Computed values

CaHfH4 (space group R-3m); r2SCAN; theoretical density: 6.05 g/cm3; energy above the lowest-energy combination of other phases: 20 meV atom⁻¹; energy of cohesion: 3.55 eV per atom; density of states at the Fermi energy: 0.15 per eV per atom
Sn$_2$YTlS$_4$ (space group R3m); r2SCAN; theoretical density: 5.24 g/cm3; energy above the lowest-energy combination of other phases: 60 meV atom⁻¹; energy of cohesion: 4.12 eV per atom